Calculations on PtMnO₃ (Pnma) with r2SCAN+rVV10 yield a total magnetic moment of 0.00 μB/formula unit.
With GGA-PBE, we obtain for Al₅Ni₃CoRu (Amm2) (remark: another spin order may be lower) a magnetic moment of 0.88 μB/formula unit.
With MS-PBEl, we obtain for CoCrGe (P6̄2m) a total magnetic moment per formula unit of 2.76 μB.
With r²SCAN, we obtain for CsMnF4 (P4/n) a magnetic moment of 4.00 μB per formula unit.
With vdW-DF2, we obtain for WIr2Co (Amm2) (remark: other calculations of this phase find no net moment) a total magnetic moment per formula unit of 0.66 μB.
Calculations on La2SiO (P4/nmm) with r²SCAN yield a total magnetic moment of 0.00 μB/formula unit.
Calculations on PdLi₇ (Fm3̄m) with r²SCAN yield a net moment m per formula unit of 0.00 μ_B.
With LDA, we obtain for Ga₂Au₂GdSr (P3̄m1) (remark: another spin order may be lower) a net moment of 7.11 μB/formula unit.
Calculations on AgNaRb₂Te₂ (Pccm) with GGA-PBE yield a total magnetic moment of 0.00 μB per formula unit.
Calculations on ReMnPb₂O₆ (P2/c) with r2SCAN+U yield a magnetic moment per formula unit of 0.00 μB.
With r2SCAN+rVV10, we obtain for WOF₂ (Ima2) a net moment m per formula unit of 0.00 μ_B.
With HSE, we obtain for chromic fluoride (R3̄c) (remark: other calculations of this phase find no net moment) a total magnetic moment per formula unit of 3.0 μB.